We ran DFT (r2SCAN) on monoclinic Sc4SiTe3 in P2/c, #13 and found that its energy above the convex hull is 5 meV per atom, its atomisation energy per atom is 4.69 eV/atom, its total DOS at the Fermi energy is 0.46 per eV per atom, its bare Sommerfeld coefficient is 8.72 mJ/(mol K²), its theoretical density is 5.02 g/cm3 and its energy of formation including the spin-orbit interaction is -1.230 eV/atom.

When monoclinic MgV8O20 in Pm, #6 is calculated with r2SCAN+U+rVV10, the energy above the convex hull is 50 meV per atom, the total DOS at the Fermi energy is 0.09 per eV per atom, the bare Sommerfeld coefficient is 6.1 mJ/(mol K²) and the theoretical density is 3.51 g/cm3.

When GaVO4 in C2/m is calculated with a learned potential, harmonic, on a structure that the potential relaxed and DFT didn't, the upper-to-lower edge frequency ratio of the lowest phonon band gap (machine-learning potential, 1 if no gap) is 1, the zero-point energy from a machine-learned potential is 76.5 meV per atom and the S_vib (298 K, MLIP) is 102.0 J/(mol K).

When tetragonal Y3Pd2Al in P4/mmm, #123 is calculated with PBEsol+DMFT, the electronic heat capacity coefficient is 8.814 mJ/(mol K²).